Calculated properties

- YGa$_2$ (space group P6/mmm), element: Ga: PBEsol, harmonic lowest Γ-point optical phonon frequency (PBEsol, negative if imaginary) 37 cm^-1, ω$_{max}$(Γ) (PBEsol, no NAC) 274 cm^-1, PBEsol-calculated frequency of the lowest-lying cell-doubling phonon (negative for an unstable mode) 41 cm^-1, largest imaginary phonon frequency from PBEsol (shown as negative, 0 if none) 0 cm^-1, maximum lattice vibrational frequency at the PBEsol level 283 cm^-1, ⟨ω$_{ph}$⟩ from PBEsol 147 cm^-1
- Ba$_2$InSbO$_6$ (space group Fm$\bar{3}$m): PBEsol, harmonic lowest Γ-point optical phonon frequency (PBEsol, negative if imaginary) -65 cm^-1, ω$_{max}$(Γ) (PBEsol, no NAC) 737 cm^-1, PBEsol-calculated frequency of the lowest-lying cell-doubling phonon (negative for an unstable mode) 54 cm^-1, largest imaginary phonon frequency from PBEsol (shown as negative, 0 if none) -65 cm^-1, maximum lattice vibrational frequency at the PBEsol level 737 cm^-1, ω$_{tilt}$ of the octahedra (PBEsol, negative if imaginary) -65 cm^-1